First-principles data

When Li6 O5 Zn2 in C2/m, monoclinic is calculated with r2SCAN+rVV10, the unit cell volume (Z = 2) is 248.6 Å³.
We ran vdW-DF-C09 on Mg1 O6 Zn5 in P3m1, trigonal and found that its volume of the unit cell (12 atoms) is 142.5 Å³.
When Mg5 Tl3 in Cmmm, orthorhombic is calculated with r²SCAN, the unit cell volume (Z = 2) is 370.6 Å³ and the volume per atom is 23.16 Å³.
When CuAl2-type Ta2Ni is calculated with PBEsol, the unit cell volume is 182.5 Å³, the number of atoms in the cell is 12 and the volume per atom is 15.21 Å³.
We ran r²SCAN on Cu1 Ni3 Ti4 in Pmmm, orthorhombic and found that its unit cell volume (8 atoms) is 108.5 Å³.
When K6 O1 Te2 in Fm-3m, cubic is calculated with r²SCAN, the conventional cell volume is 1217 Å³ and the number of formula units Z is 4.
We ran r²SCAN on Lu3MgZrN5 in P3m1 and found that its conventional cell volume (10 atoms) is 130.7 Å³.
We ran TM on Mg3 O4 Zn1 in C2/m, monoclinic and found that its unit-cell volume (16 atoms) is 151.1 Å³.
We ran r²SCAN on Al1 In3 P4 in R-3m, rhombohedral and found that its unit cell volume (hexagonal axes) is 469.5 Å³ and its number of formula units Z is 3.
When Mo5 Nb1 Ti2 in P42/mmc, tetragonal is calculated with r²SCAN, the unit cell volume is 254.1 Å³ and the number of atoms in the cell is 16.
When Cd2NH in R-3m is calculated with r²SCAN, the unit-cell volume (hexagonal axes) is 163.5 Å³ and the number of formula units Z is 3.
When Li1 Nb1 O3 in C2/c, monoclinic is calculated with r²SCAN, the cell volume (Z = 8) is 480.5 Å³.